Mn4CoCu7Al4 [#215] / PBEsol / net magnetic moment μ: 0.88 μ_B/atom
Pb6(BAs4O16)(AsO4) [#81] / r²SCAN / net magnetic moment μ: 0.00 μ_B/atom
MgTi2S4 [#12] / r²SCAN / net magnetic moment μ: 0.29 μ_B/atom
MnRh3Ga2 [#10] / HSE06 / net magnetic moment μ: 0.80 μ_B/atom
CaCuF4 [#88] / r²SCAN / net magnetic moment μ: 0.00 μ_B/atom
CaV4O6 [#11] / r2SCAN+U / net magnetic moment μ: 0.00 μ_B/atom
Mn4Al3Si [#123], +1.5% biaxial strain in the (001) plane / PBEsol / net magnetic moment μ: 0.77 μ_B/atom
RbEuSb [#129] / r2SCAN+rVV10 / net magnetic moment μ: 2.33 μ_B/atom
PtCd4 [#229] / r²SCAN / net magnetic moment μ: 0.00 μ_B/atom
K3SiTe3 [#12] / r2SCAN+rVV10 / net magnetic moment μ: 0.00 μ_B/atom
Ba3Mg2Bi4 [C2/m] / r2SCAN+rVV10 / net magnetic moment μ: 0.00 μ_B/atom
Sr2HfTiO6 [#7] / HSE06 / net magnetic moment μ: 0.00 μ_B/atom
LuCo2In [#51] / EV93 / net magnetic moment μ: 0.68 μ_B/atom
SrFeCuAs2 [#119] / r²SCAN / net magnetic moment μ: 0.00 μ_B/atom
Y2GeS [#141] / r²SCAN / net magnetic moment μ: 0.00 μ_B/atom
Cs2LuGaO4 [#1] / r²SCAN / net magnetic moment μ: 0.00 μ_B/atom
RuCuC5N6O [I4mm] / PBEsol+U / net magnetic moment μ: 0.07 μ_B/atom
LaInIrO6 [P-31c] / r²SCAN / net magnetic moment μ: 0.00 μ_B/atom
elemental rhodium (Rh), (0001)-oriented film, about 13 Å thick, with Ni for the outermost Rh / r²SCAN / net magnetic moment μ: 0.55 μ_B/atom
NaSrLaZn3O6 [#1] / r²SCAN / net magnetic moment μ: 0.00 μ_B/atom
Mg2SnSiN4 [Pmn21] / r²SCAN / net magnetic moment μ: 0.00 μ_B/atom
Fe3Cr2Sn(PO4)6 [#1] / r2SCAN+U / net magnetic moment μ: 0.16 μ_B/atom
Y8CN3 [#166] / r2SCAN+rVV10 / net magnetic moment μ: 0.00 μ_B/atom
ScPtZn2 [Fm-3m] / r²SCAN / net magnetic moment μ: 0.00 μ_B/atom
Cr5Fe3 [Cmmm] / r²SCAN (remark: doubtful) / net magnetic moment μ: 0.70 μ_B/atom
Mo3VS8 [#187] / r2SCAN+rVV10 / net magnetic moment μ: 0.08 μ_B/atom
PaHICl [#160] / r2SCAN+rVV10 / net magnetic moment μ: 0.50 μ_B/atom
NiCu2AgAl [#6] / WC / net magnetic moment μ: 0.04 μ_B/atom
CuGeSiP3 [#8] / r²SCAN / net magnetic moment μ: 0.00 μ_B/atom
FePd5 [Cmmm] / PBEsol / net magnetic moment μ: 0.82 μ_B/atom
ZrTi7V16O56 [#148] / r²SCAN / net magnetic moment μ: 0.00 μ_B/atom
MgLa2FeO6 [C2/m], at 6 GPa / optPBE-vdW / net magnetic moment μ: 0.20 μ_B/atom